Computed values

Q: What does DFT-HSE06 give for MnNa<sub>2</sub>S<sub>4</sub>Sn in I-4 (biaxial ε<sub>∥</sub> = +2%, (001) plane)?
A: The highest zone-centre vibration of the computed cell is 364.6 cm⁻¹, the largest spin moment on one atom is 4.465 μB, the energy relative to the unstrained cell is 1.282 meV/atom and the mean in-plane stress, positive in tension is 0.405 GPa.